Computed values

According to PBEsol, tetragonal Ca2MgB2N4 in I-42d has a shear modulus of 39 GPa and a Young's modulus of 102 GPa.
According to r2SCAN, cubic MgHf3N in Pm-3m has a shear modulus of 67 GPa and a Young's modulus of 174 GPa.
At the r2SCAN+rVV10 level, orthorhombic Ba2GeTe4 in Ama2 shows a shear modulus of 11.8 GPa, a Young's modulus of 30.2 GPa, a Poisson ratio of 0.28, a density of 5.26 g/cm³, a hydrostatic bulk modulus of 22.3 GPa and a universal anisotropy index of 0.18.
According to r2SCAN, L21 ScPd2Ga has a shear modulus of 35.3 GPa and a Young's modulus of 98 GPa.